{"compound": "normal spinel Fe2ZnO4", "lab value": "formation enthalpy = -281.7 kcal/mol (298 K)", "method": "HSE06", "formation energy [eV per atom]": -1.70}
{"compound": "KMg3C4O12", "space_group": "R32, rhombohedral", "method": "r²SCAN", "quadrupole coupling size (Mg) [MHz]": 4.58, "highest NQR line (Mg) [MHz]": 1.37}
{"compound": "ZnCuRh2Ba4", "space_group": "P-6m2, hexagonal", "method": "r2SCAN+rVV10", "bulk over shear modulus": 4.04, "longitudinal sound speed [km/s]": 2.37, "transverse sound speed [km/s]": 1.02, "mean sound speed [km/s]": 1.15, "Debye temperature [K]": 105, "minimum lattice thermal conductivity [W/(m K)]": 0.23}
{"compound": "SrLiKCl4", "space_group": "P21/m, monoclinic", "method": "r2SCAN+rVV10", "electron mass (along b) [m_e]": 0.42, "electron mass (at 5° from c) [m_e]": 0.43, "electron mass (at 5° from the normal to the bc plane) [m_e]": 0.57}
{"compound": "Ni5Tb2C3", "space_group": "P4/mbm, tetragonal", "method": "r²SCAN", "resistivity times mean free path along worst axis [×10⁻¹⁶ Ω m²]": 53.6}
{"compound": "GaAuBa", "space_group": "Pnma, orthorhombic", "method": "PET-MAD-S 1.6 (machine-learned potential)", "formation energy [eV per atom]": -0.66}
{"compound": "SrBiO2Cl", "space_group": "Cmcm", "method": "r²SCAN", "magnetic moment [μB per atom]": 0.00}
{"compound": "Sr2BN2Cl", "space_group": "Pnma, orthorhombic", "system": "(100) facet, terminated by Cl over Sr", "method": "r²SCAN", "surface energy [J/m²]": 0.35}
{"compound": "AuCa2Sr", "space_group": "Pnma, orthorhombic", "method": "r²SCAN", "formation energy [eV per atom]": -0.48}
{"compound": "Ca2ZnN2(001) [I4/mmm] on BaSnO3(100) [Pm-3m]", "method": "r2SCAN+rVV10 with HSE06 band edges", "valence offset (film less substrate) [eV]": 2.41, "conduction offset (film less substrate) [eV]": 1.42}
{"compound": "alpha-GaAgO2", "space_group": "R-3m, rhombohedral", "system": "Cl-for-O substitution (Cl_O), in equilibrium with the phases into which the crystal would decompose", "method": "r2SCAN with HSE06 band edges", "remark": "further charges may be stable", "formation energy with Fermi level in mid gap [eV]": 2.69}
{"compound": "amorphous Ni65Zn35", "method": "r²SCAN", "remark": "a learned potential made the glass; some cells are partly ordered; this method failed its lab check", "total thermal conductivity at 300 K [W/(m K)]": 8.62, "electronic thermal conductivity at 300 K [W/(m K)]": 7.71, "vibrational thermal conductivity at 300 K [W/(m K)]": 0.91}
{"compound": "ZrScSe3", "space_group": "C2/m, monoclinic", "method": "r²SCAN", "wavelength (dip in reflectance) [nm]": 700, "reflectance (dip in reflectance) [%]": 20}
{"compound": "AgIBr2", "space_group": "C2/m, monoclinic", "method": "r2SCAN + SOC", "valence spin splitting [meV]": 0.00, "valence spin splitting coefficient α [eV Å]": 0.00, "conduction spin splitting [meV]": 0.00, "conduction spin splitting coefficient α [eV Å]": 0.00}
{"compound": "Sn2Pb3SeTe4", "space_group": "I4mm, tetragonal", "method": "HSE06", "volume [Å³ per atom]": 32.9}
{"compound": "Bi10Mo3O24", "space_group": "C2", "system": "Bi on Mo's site, site 4c at 0.13 0.96 0.93, in the growth that favours it most", "method": "r2SCAN with HSE06 band edges", "remark": "further charges may be stable", "formation energy with Fermi level in mid gap [eV]": 1.49}
{"compound": "kesterite ZnCu2GeS4", "system": "temperature: 300, bands: hse06, carriers: electrons, doping: 19", "method": "AMSET without the carriers' screening of phonons (r2SCAN's bands fitted to HSE06's, with spin-orbit coupling)", "Seebeck coefficient with 10¹⁹ electrons per cm³ at 300 K by AMSET [μV/K]": -138, "peak power factor with electrons at 300 K by AMSET [μW/(cm K²)]": 6.0, "peak power factor with electrons at 300 K by AMSET along the best axis [μW/(cm K²)]": 6.6, "ratio of the best axis's peak power factor with electrons at 300 K by AMSET to the worst axis's at that doping": 1.3, "peak figure of merit with electrons at 300 K for an assumed lattice": 0.14}
{"compound": "SnAlSe", "space_group": "R-3m, rhombohedral", "system": "hole-type charge carriers", "method": "r2SCAN + SOC", "remark": "The undoped crystal's own electrons and holes change the coefficient by 10 μV/K or more up to 10²⁰ per cm³ at 300 K, up to 10²⁰ at 600 K and up to 10²¹ at 900 K, and the second set's often at heavier doping and lower temperature too. Those values, of which some even have their sign reversed, hang on the overlap, and on giving electrons and holes the same relaxation time. r2SCAN can close a real gap. HSE06 gives these bands no gap", "Seebeck coefficient at 300 K (doping 1e+18 per cm³) [μV/K]": 2}
{"compound": "PbB2O3F2", "space_group": "P31m, trigonal", "method": "M05", "calculated smallest direct gap [eV]": 7.921}
{"compound": "GaZnHf2", "space_group": "Amm2, orthorhombic", "method": "r²SCAN", "permittivity at 633 nm (ε1)": 0.98, "permittivity at 633 nm (ε2)": 11}
{"compound": "Pb2Mn2Ba", "space_group": "I4/mmm, tetragonal", "method": "HSE06", "calculated band gap [eV]": 0.00}
{"compound": "YCe2K3S6", "space_group": "C2/m, monoclinic", "method": "r2SCAN+rVV10", "energy above hull [meV/atom]": 4, "cohesive energy [eV/atom]": 5.02, "density [g/cm³]": 3.46}
{"compound": "PdNb2S5", "space_group": "C2/m, monoclinic", "method": "r2SCAN + SOC", "remark": "The undoped crystal's own electrons and holes change the coefficient by 10 μV/K or more up to 10²¹ per cm³ at 300 K, up to 10²¹ at 600 K and up to 10²¹ at 900 K, and the second set's often at heavier doping and lower temperature too. Those values, of which some even have their sign reversed, hang on the overlap, and on giving electrons and holes the same relaxation time. r2SCAN can close a real gap. HSE06 gives these bands no gap", "undoped conductivity over relaxation time (300 K) [×10¹⁸ per Ω m s]": 20, "undoped conductivity over relaxation time (600 K) [×10¹⁸ per Ω m s]": 23, "undoped conductivity over relaxation time (900 K) [×10¹⁸ per Ω m s]": 26}
{"compound": "Cu(100) [Fm-3m] deposited on WC(10-10) [P-6m2]", "method": "r2SCAN+rVV10", "work of separation [J/m²]": 3.59, "shortest distance across [Å]": 1.91, "contact potential [eV]": -0.862}
{"compound": "RhLaGeN", "space_group": "P4/nmm, tetragonal", "method": "r²SCAN", "volume [Å³ per atom]": 17.3}
{"compound": "TlLiP2O7", "space_group": "P21, monoclinic", "method": "r²SCAN", "electron effective mass [electron masses]": 0.78}
{"compound": "Zr3Y4N8", "space_group": "P4132, cubic", "method": "r²SCAN", "formation energy [eV per atom]": -1.87}
{"compound": "Ni6Eu3Si2", "space_group": "Im-3m, cubic", "method": "r²SCAN", "volume [Å³ per atom]": 15.7}
{"compound": "Ag2PdCr2O6", "space_group": "C2/m", "method": "r2SCAN+U", "elastic constant (C11) [GPa]": 218, "elastic constant (C12) [GPa]": 71.9, "elastic constant (C13) [GPa]": 68.9, "elastic constant (C22) [GPa]": 215, "elastic constant (C23) [GPa]": 70.7, "elastic constant (C33) [GPa]": 262}
{"compound": "C14H10N2", "space_group": "P21/c, monoclinic", "method": "r2SCAN+rVV10", "energy above hull [meV/atom]": 171, "cohesive energy [eV/atom]": 5.41, "density [g/cm³]": 1.48}
{"compound": "WSnCu6S8", "space_group": "F-43m, cubic", "method": "HSE06", "electronic permittivity": 6.14, "refractive index": 2.48, "birefringence": 0.000, "reflectance below the gap": 0.181, "electronic polarisability [Å³ per formula unit]": 47.6}
{"compound": "HgCuAuSiS4", "space_group": "I-4, tetragonal", "method": "PBEsol", "lowest optical phonon at the zone centre (negative if imaginary) [cm⁻¹]": 12.35}